First-principles data

compound  space group  functional  conventional cell volume (20 atoms) [Å³]
PbSbO2Cl  Cmcm  PBE  394.3